Calculated properties

r²SCAN gives kesterite Ag2ZnGeS4 (I-4) a maximum Pockels coefficient r_max of 3.82 pm/V, a maximum electro-optic figure of merit n³r of 63.0 pm/V and a highest n³r normalized by the relative permittivity in the field direction of 6.84 pm/V.
r²SCAN and r²SCAN+rVV10 predicts that CaAgSb (P6_3mc) has a maximum Pockels coefficient r_max of 5.06 pm/V, a maximum electro-optic figure of merit n³r of 259 pm/V and a highest n³r normalized by the relative permittivity in the field direction of 11.3 pm/V.